Calculated properties

Compound	Space group	Case	Theory	Result
Y2CuO2	I4/mmm	wavelength: 555, thickness: 200	PBEsol	CIELAB a* -14; CIE b* 2; C* (CIE L*C*h) 15; solar absorptance αs (flat surface) 58 %; daylight transmittance at a film thickness of 200 nm 1 %; spectral width of the hyperbolic region 1.21 eV
LaNi2Al3	Cmcm	-	PBE	modulus of rigidity (G) 54.7 GPa; Young's modulus 138 GPa
TbCrSe3	Pnma	-	r2SCAN	ρ_calc 6.90 g/cm3; energy above the convex hull of competing phases 42 meV per atom
NaCuZrSe3	Cmcm	-	HSE06	net magnetization 0.00 Bohr magnetons per atom